First-principles data

We ran DFT (r2SCAN) on ScPt3Zn2 (space group P4/mmm) and found that its distance to the convex hull is 69 meV atom⁻¹, its cohesive energy is 4.85 eV per atom, its N(EF) is 0.30 per eV per atom, its γ_bare is 4.20 mJ/(mol K²), its volumetric mass density is 13.92 g cm⁻³ and its formation energy with SOC is -0.819 eV per atom. When TbPtGa (space group Pnma) is calculated with DFT (r2SCAN) (remark: 4f levels left out), the distance to the convex hull is 0.0 meV atom⁻¹, the N(EF) is 0.50 per eV per atom, the γ_bare is 3.57 mJ/(mol K²), the volumetric mass density is 12.04 g cm⁻³ and the formation energy with SOC is -1.202 eV per atom.